First-principles data

| crystal | symmetry | theory | result |
|---|---|---|---|
| CaCrFeC2 | I-4m2 | r2SCAN | quadrupole coupling size (Cr) 26.7 MHz; highest NQR line (Cr) 13.3 MHz; field gradient Vzz (Fe) 3.86 ×10²¹ V/m²; field gradient's asymmetry (Fe) 0.00; field gradient Vzz (C) 1.95 ×10²¹ V/m²; field gradient's asymmetry (C) 0.50 |
| CsSbO(OH)4 | P-1 | r2SCAN | quadrupole coupling size (Sb) 67.9 MHz; highest NQR line (Sb) 18.3 MHz |
| C14H14B2CuN2O8S4 | P-1 | r²SCAN+rVV10 | quadrupole coupling size (Cu) 16.7 MHz; highest NQR line (Cu) 8.87 MHz; field gradient Vzz (B) 2.95 ×10²¹ V/m²; field gradient's asymmetry (B) 0.27; quadrupole coupling size (B) 2.90 MHz; highest NQR line (B) 1.47 MHz |
| GdZnAsO | P4/nmm | r2SCAN | quadrupole coupling size (Zn) 2.53 MHz; highest NQR line (Zn) 0.759 MHz; field gradient Vzz (As) 1.45 ×10²¹ V/m²; field gradient's asymmetry (As) 0.00; quadrupole coupling size (As) 10.9 MHz; highest NQR line (As) 5.45 MHz |
| PdPt7Bi2Sb2 | I4/mmm | r2SCAN | quadrupole coupling size (Bi) 136 MHz; highest NQR line (Bi) 22.6 MHz; field gradient Vzz (Sb) -20.8 ×10²¹ V/m²; field gradient's asymmetry (Sb) 0.00; quadrupole coupling size (Sb) 273 MHz; highest NQR line (Sb) 81.8 MHz |
| LaCuMnSe3 | P21/m | r2SCAN | quadrupole coupling size (Cu) 5.31 MHz; highest NQR line (Cu) 2.67 MHz; field gradient Vzz (Mn) -1.74 ×10²¹ V/m²; field gradient's asymmetry (Mn) 0.29; quadrupole coupling size (Mn) 13.9 MHz; highest NQR line (Mn) 4.09 MHz |
| Ba2NdRuO6 | C2/m | r2SCAN | quadrupole coupling size (Ru) 2.90 MHz; highest NQR line (Ru) 0.869 MHz |
| MgNi2IrC | P4/mmm | r2SCAN | quadrupole coupling size (Ni) 23.4 MHz; highest NQR line (Ni) 12.1 MHz; field gradient Vzz (C) -1.38 ×10²¹ V/m²; field gradient's asymmetry (C) 0.00 |
| CuAu3Ga2 | Pmmn | r2SCAN | quadrupole coupling size (Ga) 27.4 MHz; highest NQR line (Ga) 13.7 MHz |
| PdSe4S2Br2 | P-1 | r²SCAN+rVV10 | quadrupole coupling size (Br) 283 MHz; highest NQR line (Br) 141 MHz |
| NaCoPuCl6 | P-31c | r²SCAN+U | quadrupole coupling size (Co) 81.1 MHz; highest NQR line (Co) 17.4 MHz; field gradient Vzz (Cl) -6.82 ×10²¹ V/m²; field gradient's asymmetry (Cl) 0.65; quadrupole coupling size (Cl) 13.5 MHz; highest NQR line (Cl) 7.19 MHz |
| Mg2HfCo9 | R-3m | r2SCAN | quadrupole coupling size (Hf) 1960 MHz; highest NQR line (Hf) 420 MHz |
| Ba2LaPuO6 | P21/c | r²SCAN+U | quadrupole coupling size (La) 16.2 MHz; highest NQR line (La) 3.24 MHz |
| Zr2Ni2Cu | P4/mbm | r2SCAN | quadrupole coupling size (Ni) 25.6 MHz; highest NQR line (Ni) 13.0 MHz; field gradient Vzz (Cu) 3.07 ×10²¹ V/m²; field gradient's asymmetry (Cu) 0.00; quadrupole coupling size (Cu) 16.3 MHz; highest NQR line (Cu) 8.17 MHz |
| Cs2ZnSiTe4 | Fddd | r²SCAN+rVV10 | quadrupole coupling size (Zn) 0.488 MHz; highest NQR line (Zn) 0.146 MHz; field gradient Vzz (Si) -0.36 ×10²¹ V/m²; field gradient's asymmetry (Si) 0.21; field gradient Vzz (Te) 42.4 ×10²¹ V/m²; field gradient's asymmetry (Te) 0.64 |
| MnCrTiO6 | P42nm | r²SCAN+U | quadrupole coupling size (Cr) 31.6 MHz; highest NQR line (Cr) 15.9 MHz; field gradient Vzz (Ti) 1.80 ×10²¹ V/m²; field gradient's asymmetry (Ti) 0.48; quadrupole coupling size (Ti) 10.8 MHz; highest NQR line (Ti) 2.25 MHz |
| TbRuAsO | P4/nmm | r2SCAN | quadrupole coupling size (As) 48.2 MHz; highest NQR line (As) 24.1 MHz; field gradient Vzz (O) 0.00 ×10²¹ V/m² |
| GdNiIn2 | Cmcm | r2SCAN | quadrupole coupling size (Ni) 11.8 MHz; highest NQR line (Ni) 6.19 MHz; field gradient Vzz (In) 8.87 ×10²¹ V/m²; field gradient's asymmetry (In) 0.11; quadrupole coupling size (In) 166 MHz; highest NQR line (In) 27.6 MHz |
| CaAu2Ga | R-3m | r2SCAN | quadrupole coupling size (Ga) 36.1 MHz; highest NQR line (Ga) 18.1 MHz |
| K2Zn2BiAs | P-6m2 | r²SCAN+rVV10 | quadrupole coupling size (Bi) 113 MHz; highest NQR line (Bi) 18.9 MHz; field gradient Vzz (As) -14.0 ×10²¹ V/m²; field gradient's asymmetry (As) 0.00; quadrupole coupling size (As) 105 MHz; highest NQR line (As) 52.5 MHz |
| SrAlSiN3 | P21 | r2SCAN | quadrupole coupling size (Al) 4.55 MHz; highest NQR line (Al) 1.28 MHz; field gradient Vzz (Si) -2.41 ×10²¹ V/m²; field gradient's asymmetry (Si) 0.18 |
| CaMnP2O7 | P-1 | r²SCAN+U | quadrupole coupling size (Mn) 14.4 MHz; highest NQR line (Mn) 4.25 MHz |
| Cs2Li2HfSe4 | C222 | r²SCAN+rVV10 | quadrupole coupling size (Hf) 306 MHz; highest NQR line (Hf) 65.5 MHz; field gradient Vzz (Se) 3.80 ×10²¹ V/m²; field gradient's asymmetry (Se) 0.80 |
| CaMg2Sb2 | P-3m1 | r²SCAN+rVV10 | quadrupole coupling size (Mg) 0.358 MHz; highest NQR line (Mg) 0.107 MHz; field gradient Vzz (Sb) 1.09 ×10²¹ V/m²; field gradient's asymmetry (Sb) 0.00; quadrupole coupling size (Sb) 14.4 MHz; highest NQR line (Sb) 4.31 MHz |